When MgPTe3 [C2/m] (T/K = 300) is calculated with r²SCAN+rVV10, the cubic forces at classical thermal displacements percent of harmonic is 19, the four phonon percent of heat carrying phonons scattering is 14 and the tunnelling percent of conductivity is 4.

When AgCrSnS4 [Imma] (T/K = 300) is calculated with r2SCAN, the cubic forces at classical thermal displacements percent of harmonic is 18, the four phonon percent of heat carrying phonons scattering is 9 and the tunnelling percent of conductivity is 4.

We ran r2SCAN on CuInO(PO4) [Pnma] (T/K = 300) and found that its cubic forces at classical thermal displacements percent of harmonic is 14.

We ran r²SCAN+rVV10 on BaGeSe2 [Pmc21] (T/K = 300) and found that its cubic forces at classical thermal displacements percent of harmonic is 21, its four phonon percent of heat carrying phonons scattering is 5 and its tunnelling percent of conductivity is 5.